ZnSn (Pm-3m)
functional: r2SCAN+SOC
volume of the unit cell: 42.67 Å³
number of atoms in the cell: 2

FePt2Co (P4/mmm)
functional: PBEsol
volume of the unit cell: 52.65 Å³
number of formula units Z: 1